Calculated properties

Ti36Al20N21 (#164)
functional: r2SCAN meta-GGA
unit-cell volume (77 atoms): 979.4 Å³

ZnHgS2 (#156)
functional: Stillinger-Weber (force field)
unit-cell volume: 89.26 Å³
number of formula units Z: 1
volume per atom: 22.31 Å³

HfZr3O8 (Cmmm)
functional: DFT (PBE)
unit-cell volume: 312.4 Å³
number of formula units Z: 2

NaBaP (P-62m)
functional: r²SCAN+rVV10
unit-cell volume: 252.5 Å³
number of formula units Z: 3
volume per atom: 28.06 Å³

W3TeO12 (#47)
functional: DFT (PBEsol)
unit-cell volume (16 atoms): 219.6 Å³
volume per atom: 13.73 Å³

Sc3In2BN6 (P3m1)
functional: DFT (PBEsol)
unit-cell volume: 128.3 Å³
number of atoms in the cell: 12
volume per atom: 10.69 Å³

L12 Fe3Ga
functional: MS-B86bl
unit-cell volume: 47.81 Å³
number of atoms in the cell: 4
volume per atom: 11.95 Å³

MgInGa3 (#14)
functional: r2SCAN meta-GGA
unit-cell volume (Z = 4): 414.8 Å³

Ca2LaAlN (#65)
functional: HSE06 hybrid DFT
unit-cell volume (Z = 2): 246.7 Å³

CsZnInF6 (#149)
functional: DFT (PBEsol)
unit-cell volume (9 atoms): 171.5 Å³

rock salt nickel oxide
functional: SCAN
remark: doubtful
unit-cell volume (Z = 4): 69.76 Å³

L21 Co2VSn
functional: r2SCAN meta-GGA
unit-cell volume: 213.3 Å³
number of formula units Z: 4

Ta3Mo2 (#139)
functional: HSEsol
unit-cell volume: 164.8 Å³
number of formula units Z: 2
volume per atom: 16.48 Å³

Mn3O4 (manganese(II,III) oxide) (#88)
functional: r²SCAN+U
unit-cell volume: 313.6 Å³
number of formula units Z: 4
volume per atom: 11.20 Å³

ordered Sn0.25Si1.25Ge0.5C (#6)
functional: DFT (PBE)
unit-cell volume: 185.0 Å³
number of atoms in the cell: 12

Mg23Zn8WTe32 (#111)
functional: r²SCAN+rVV10
unit-cell volume: 2046 Å³
number of formula units Z: 1

CsY3Te4 (#166)
functional: r²SCAN+rVV10
unit-cell volume (hexagonal axes, Z = 3): 805.4 Å³

V2WGe2Si4 (#21)
functional: DFT-LDA
unit-cell volume: 236.7 Å³
number of formula units Z: 2

Ca2AuZn3 (#8)
functional: DFT (PBEsol)
unit-cell volume (12 atoms): 243.1 Å³
volume per atom: 20.26 Å³

Ga3Al2As4Sb (R3m)
functional: GFN1-xTB (tight binding)
unit-cell volume (hexagonal axes): 718.7 Å³
number of formula units Z: 3
volume per atom: 23.96 Å³

CaLaAlGaSi2 (C2/m)
functional: PET-OMAD-S (machine-learned potential)
unit-cell volume (24 atoms): 522.8 Å³

CaNi3B2 (P6/mmm)
functional: DFT (PBEsol)
unit-cell volume: 64.62 Å³
number of formula units Z: 1
volume per atom: 10.77 Å³

YMn3In9 (#12)
functional: r2SCAN meta-GGA
remark: doubtful
unit-cell volume (Z = 2): 580.6 Å³
volume per atom: 22.33 Å³

Fr2MoF6 (#139)
functional: r²SCAN+U
unit-cell volume (18 atoms): 403.9 Å³

TaVMn2Ir2Al2 (#115)
functional: r2SCAN meta-GGA
unit-cell volume (8 atoms): 107.0 Å³

KNaZnTe2 (#119)
functional: MS2
unit-cell volume: 311.2 Å³
number of formula units Z: 2
volume per atom: 31.12 Å³

Cu2CoSiS4 (I-42m)
functional: DFT (PBE)
unit-cell volume (16 atoms): 284.2 Å³

NaMgScF6 (#146)
functional: r²SCAN+U
unit-cell volume (hexagonal axes): 356.4 Å³
number of formula units Z: 3
volume per atom: 13.20 Å³

ZnSc2GeO6 (#164)
functional: SevenNet-l3i5+D3(BJ) (machine-learned potential)
unit-cell volume (10 atoms): 120.5 Å³

Li15GdCO7 (#8)
functional: r2SCAN meta-GGA
unit-cell volume: 447.4 Å³
number of atoms in the cell: 48

Pd3In (#71)
functional: r2SCAN meta-GGA
unit-cell volume (Z = 2): 127.9 Å³
volume per atom: 15.98 Å³

AlTaO4 (aluminum tantalate) (#119)
functional: DFT (PBE)
unit-cell volume: 141.8 Å³
number of formula units Z: 2
volume per atom: 11.81 Å³